compound & space group & theory & maximum-to-median ratio of the three principal plasma frequencies \\
\hline
orthorhombic Sr14Ge11N6 & No. 59 & r2SCAN+rVV10 & 10.9 \\